Simulation summary

We ran r²SCAN on CaSc3Pd4 (R-3m) and found that its L* is 75, its a* is 4, its CIELAB b* is 12 and its chroma C* is 13. When LiEuSiO4 (P21/c) is calculated with r²SCAN, the electron mass parallel to the a-axis is 9.4 mₑ, the m_e* along b is 38 mₑ and the m_e* (⊥ ab) is 43 mₑ. We ran PET-OMAD-S (machine-learned potential) on Zr2N2Te (Immm) and found that its E_f is -1.52 eV/atom. When Y5PtTe4 (I4/mmm) is calculated with r2SCAN+rVV10, the mean atomic volume is 28.0 Å3/atom.